DFT results

With DFT (r2SCAN), we obtain for La8Co2S (C2/m) a principal component of the electric field gradient at the cobalt site of -3.87 ×10²¹ V/m², an electric field gradient asymmetry η at the cobalt nucleus of 0.61, a magnitude of the Co quadrupole coupling constant of 39.3 MHz, a highest Co NQR frequency of 8.08 MHz, a principal component of the electric field gradient at the sulfur site of 1.22 ×10²¹ V/m² and an electric field gradient asymmetry η at the sulfur nucleus of 0.38.

With DFT (r2SCAN), we obtain for the Ga₂AsSb/a-Y₀.₇Si₀.₃O₁.₆₅ interface (remark: a learned potential made the glass; this method failed its lab check) a volumetric mass density of the gate dielectric of 4.330 g/cm3 and an optical dielectric constant of the insulator of 3.310.

With r2SCAN+rVV10, we obtain for tetragonal P₄N₄Cl₈ (P4₂/n) a principal component of the electric field gradient at the phosphorus site of -5.65 ×10²¹ V/m², an electric field gradient asymmetry η at the phosphorus nucleus of 0.88, a principal component of the electric field gradient at the nitrogen site of 6.25 ×10²¹ V/m², an electric field gradient asymmetry η at the nitrogen nucleus of 0.31, a magnitude of the N quadrupole coupling constant of 3.09 MHz and a highest N NQR frequency of 2.56 MHz.

Calculations on Mg3Cu7Zn2 (R-3m) with DFT (r2SCAN) yield a principal component of the electric field gradient at the zinc site of -5.72 ×10²¹ V/m², an electric field gradient asymmetry η at the zinc nucleus of 0.00, a magnitude of the Zn quadrupole coupling constant of 16.9 MHz and a highest Zn NQR frequency of 5.06 MHz.

Calculations on rhombohedral Lu₂GeI₂ (R3̄m) with hybrid DFT (HSE06) yield a calculated band gap of 0.55 eV.

With hybrid DFT (HSE06), we obtain for the N–Si complex (N_O–Si_Y) in bixbyite Y₂O₃ a transition level ε(+3/+4) measured from the VBM of 1.65 eV, a transition level ε(+3/+4) measured down from the CBM of 4.00 eV, a transition level ε(+2/+3) measured from the VBM of 1.96 eV, a transition level ε(+2/+3) measured down from the CBM of 3.70 eV, a transition level ε(+1/+2) measured from the VBM of 2.03 eV and a transition level ε(+1/+2) measured down from the CBM of 3.63 eV.

Calculations on rhombohedral NiScF₆ (R3̄) (T = 300 K) with r2SCAN+U yield an a-axis lattice thermal conductivity of 5.0 W m-1 K-1, a LTC along the b-axis of 5.0 W m-1 K-1 and a lattice part of the thermal conductivity along c of 7.1 W m-1 K-1.

With DFT (r2SCAN), we obtain for ScPd3Sn (Cmcm) a worst-axis resistivity scaling figure of merit ρ0 × λ of 26.9 ×10⁻¹⁶ Ω m².

Calculations on rhombohedral TaWS₄ (R3m) (1/1 SL) with RPA@r2SCAN yield a formation energy per atom of -1.10 eV atom⁻¹.

Calculations on LiTi3S6 (P-3m1) with r2SCAN+rVV10 yield a per-axis rms displacement of Li atoms from equilibrium at 0 K of 0.095 Å, a per-axis rms displacement of Ti atoms from equilibrium at 0 K of 0.049 Å and a per-axis rms displacement of S atoms from equilibrium at 0 K of 0.049 Å.

Calculations on monoclinic Gd₄Si₃S₁₂ (P2₁/c) with hybrid DFT (HSE06) yield a calculated band gap of 3.22 eV.

Calculations on VFe2Rh (P4/mmm) with DFT (r2SCAN) yield an imaginary part of the interband dielectric function at 3 eV of 24 and an imaginary part of the interband dielectric function at 5 eV of 7.5.

Calculations on monoclinic Rb₅TlI₆ (C2/m) with r2SCAN+rVV10 shifted to the HSE06 gap yield a long-wavelength index of refraction of 1.80, an ε∞ of 3.23, a n at 589 nm of 1.85, a static electronic birefringence of 0.001, a 589 nm birefringence of 0.001 and an Abbe's number of 21.

With r2SCAN+rVV10, we obtain for hexagonal YB₂(112̄0)/trigonal Co₂AlSi₂(011̄1) an ideal work of separation (W_sep) of 3.35 J/m^2, a shortest distance across the interface of 2.03 Å and a contact potential difference of -1.63 eV.

Calculations on conduction-band electrons in tetragonal BaBi₄O₆Br₂ (I4/mmm) with HSE06 + SOC yield a S at carrier concentration 1e+18 cm⁻³ and T = 300 K of -110 μV/K, a S at carrier concentration 1e+19 cm⁻³ and T = 300 K of -141 μV/K and a S at carrier concentration 1e+20 cm⁻³ and T = 300 K of -51 μV/K.

Calculations on triclinic Li₂PbThCl₈ (P1̄) with r2SCAN+rVV10 yield a Li–Cl nearest-neighbor distance of 2.32 Å, a Th–Cl nearest-neighbor distance of 2.66 Å and a Pb–Cl nearest-neighbor distance of 2.82 Å.

With DFT (r2SCAN), we obtain for orthorhombic MnCo₅Ga₆ (Immm) a worst-axis resistivity scaling figure of merit ρ0 × λ of 60.3 ×10⁻¹⁶ Ω m².

With DFT (r2SCAN), we obtain for monoclinic K₂WO₂F₄ (C2/m) an electron effective mass along b of 4.1 mₑ.

Calculations on hexagonal KZnAs (P6̄m2) with r2SCAN+rVV10 yield a per-axis rms displacement of K atoms from equilibrium at 0 K of 0.064 Å, a per-axis rms displacement of Zn atoms from equilibrium at 0 K of 0.047 Å and a per-axis rms displacement of As atoms from equilibrium at 0 K of 0.047 Å.

Calculations on tetragonal B₂CTe (I4̄2d) with DFT-PBEsol (remark: without LO-TO splitting) yield a highest Γ-point phonon frequency of 874 cm⁻¹.

With r2SCAN+rVV10, we obtain for monoclinic SrHf₄Te₈ (C2/m) a Hf–Te nearest-neighbor distance of 2.87 Å and a Sr–Te nearest-neighbor distance of 3.23 Å.

With r2SCAN shifted to the HSE06 gap, we obtain for cubic PbHfO₃ (Pm3̄m) an energy at which direct absorption first reaches 10 per micrometre of 4.10 eV, an optical absorption coefficient for vertical transitions at a wavelength of 589 nm of 0.00 per μm and a η_max of an ideal 0.5 μm thick solar cell (direct transitions only) of 1.2 %.

With DFT (r2SCAN), we obtain for tetragonal Ca₂Ni₄SnSb₃ (P4̄m2) an imaginary part of the interband dielectric function at 0.5 eV of 53, an imaginary part of the interband dielectric function at 0.75 eV of 28, an imaginary part of the interband dielectric function at 1 eV of 22, an imaginary part of the interband dielectric function at 1.25 eV of 19, an imaginary part of the interband dielectric function at 1.5 eV of 12 and an imaginary part of the interband dielectric function at 2 eV of 9.1.

With DFT (r2SCAN), we obtain for monoclinic Al₄TiO₈ (C2/m) a shear modulus G of 104 GPa and a tensile modulus of 263 GPa.

Calculations on monoclinic CoFeGe₂O₆ (C2/c) (T = 300 K) with r2SCAN+U yield a phonon thermal conductivity of 8.1 W m-1 K-1, an isotope-pure lattice thermal conductivity (LTC) of 8.1 W m-1 K-1, a lattice thermal conductivity of a polycrystal with 100 nm grains of 5.1 W m-1 K-1, a lattice thermal diffusivity (D_lat) of 2.9 mm²/s, a volumetric heat capacity at constant volume of 2.75 MJ/(m³ K) and a heat-capacity-weighted anharmonic linewidth-to-frequency ratio in percent of 1.6.

Calculations on a neutral missing Si atom in hexagonal Ti₃Cr₂Si₃ (P6₃/mcm) (32 atoms per supercell, pure elements as reference) with r2SCAN+rVV10 yield a defect formation energy of 3.66 eV.

With DFT (r2SCAN), we obtain for trigonal SrNpTiO₆ (P3̄1c) a hull distance of 37 meV per atom, a cohesive energy Ec of 6.35 eV atom⁻¹, a density ρ of 5.86 g/cm3 and a spin-orbit-corrected formation energy per atom of -3.289 eV atom⁻¹.

Calculations on the (102) facet of tetragonal Zn₄O₃S (I4̄2m) (Zn-terminated, with Zn₂O₃S beneath) with DFT (r2SCAN) yield a surface energy of 0.80 J/m^2.

Calculations on Pd7SnBi2P2 (I4/mmm) with DFT (r2SCAN) yield a shear modulus G of 36.4 GPa, a tensile modulus of 98.8 GPa, a Poisson ratio (ν) of 0.36, a density ρ of 9.72 g/cm3, a modulus of hydrostatic compression of 117 GPa and an elastic anisotropy (universal index) of 0.92.

With DFT (r2SCAN), we obtain for tetragonal La₂Pd₂In (P4/mbm) a L* of 74, a redness (a*) of 3, a color parameter b* of 3 and a CIELAB chroma C* of 4.

With r2SCAN+rVV10 with HSE06 band edges, we obtain for substitutional O on the Te site in CdTe (at the defect's most favorable μ limit) a defect formation energy at the valence band maximum (q = 0) of 1.20 eV, a defect formation energy at the valence band maximum (q = -1) of 2.81 eV and a defect formation energy at the valence band maximum (q = -2) of 4.82 eV.

Calculations on V2O3(OH)2 (C2/m) with r2SCAN+U+rVV10 yield a Curie temperature TC of 42 K, a mean-field estimate of the ordering temperature of 75 K, a paramagnetic Curie–Weiss temperature of 75 K, a total magnon bandwidth W_mag of 70 meV, a quadratic spin-wave dispersion coefficient of 46 meV Å² and an Aex of 0.43 pJ/m.